At the r2SCAN+D3(BJ) level, Ga<sub>8</sub>S<sub>3</sub>Se<sub>4</sub>Te [P3m1] shows a unit cell volume of 384.5 Å³, a number of formula units Z of 1 and a volume per atom of 24.03 Å³.

According to DFT (PBEsol), the Cr-Ni compound CrNi<sub>4</sub> [I4/m] has a unit cell volume of 104.1 Å³, a number of formula units Z of 2 and a volume per atom of 10.41 Å³.

According to rVV10, HfSnS2Te2 [P3m1] has a volume of the conventional unit cell of 167.1 Å³ and a number of formula units Z of 1.

At the rev-vdW-DF2 level, InB3N4 [C2/m] shows a volume of the unit cell of 335.4 Å³ and a number of atoms in the cell of 32.

At the optB88-vdW level, Se<sub>4</sub>Te<sub>2</sub>Zr<sub>3</sub> [P3m1] shows a unit cell volume of 247.7 Å³, a number of formula units Z of 1 and a volume per atom of 27.52 Å³.

According to r2SCAN+D3(BJ), B6N5Sb [P-6m2] has a volume of the conventional unit cell (Z = 1) of 139.4 Å³.

According to r2SCAN meta-GGA, the Nb-Ti-Mo compound Nb<sub>2</sub>TiMo [Cmm2] has a unit cell volume (Z = 2) of 136.3 Å³.

At the r2SCAN+rVV10 level, Cl<sub>3</sub>O<sub>3</sub>TlY<sub>2</sub> [P-3m1] shows a volume of the conventional unit cell of 343.4 Å³ and a number of formula units Z of 2.

According to DFT (PBEsol), Sc2TcPt [Fm-3m] has a volume of the conventional unit cell (Z = 4) of 263.8 Å³ and a volume per atom of 16.49 Å³.

According to DFT (PBEsol), the Fe-Co-Pt-Ni compound Fe<sub>3</sub>CoPtNi<sub>7</sub> [Pmm2] has a unit cell volume (Z = 1) of 132.8 Å³.

At the MACE-MPA-0 (machine-learned potential) level, CsCl-type AlNi shows a unit cell volume of 24.00 Å³ and a number of atoms in the cell of 2.

According to HISS, the Sr-Rh-Sn compound SrRhSn [P4/nmm] has a unit cell volume (6 atoms) of 153.8 Å³.

At the PET-OMat-S (machine-learned potential) level, MgNb2Se6 [P42/mnm] shows a cell volume V of 449.3 Å³, a number of formula units Z of 2 and a volume per atom of 24.96 Å³.

According to r2SCAN+rVV10, Cs3K(TeO3)2 [P-1] has a cell volume V (24 atoms) of 557.8 Å³.

At the PET-MAD-S 1.6 (machine-learned potential) level, GeSiTi [F222] shows a cell volume V (24 atoms) of 356.0 Å³.

According to PBE+U, Cr<sub>2</sub>Mn<sub>2</sub>O<sub>9</sub>Sb<sub>2</sub> [P-3c1] has a unit-cell volume (Z = 2) of 358.5 Å³.

According to DFT-LDA, AsIMg<sub>2</sub> [R3m] has a unit cell volume (hexagonal axes, Z = 3) of 365.3 Å³.

According to optB88-vdW, Sn5STe4 [C2/m] has a unit cell volume of 648.7 Å³ and a number of formula units Z of 2.

At the r2SCAN meta-GGA level, LaRh<sub>2</sub>IrB (lanthanum rhodium iridium boride) [P4/mmm] shows a unit cell volume (Z = 1) of 77.90 Å³ and a volume per atom of 15.58 Å³.

At the DFT (PBEsol) level, the In-Cu-Sn compound InCuSn [F-43m] shows a cell volume (Z = 4) of 252.3 Å³.

According to r2SCAN meta-GGA, the V-Mn-In compound VMnIn<sub>2</sub> [P4mm] has a unit-cell volume (4 atoms) of 75.32 Å³.

At the r2SCAN+rVV10 level, Fr3AlCl6 [P21/m] shows a cell volume V of 686.0 Å³, a number of atoms in the cell of 20 and a volume per atom of 34.30 Å³.

According to MACE-MPA-0 (machine-learned potential), HfSiO4 [I41/amd] has a unit-cell volume of 264.1 Å³ and a number of formula units Z of 4.

According to r2SCAN meta-GGA, TaRuAs (tantalum ruthenium arsenide) [F-43m] has a cell volume V (12 atoms) of 208.9 Å³ and a volume per atom of 17.41 Å³.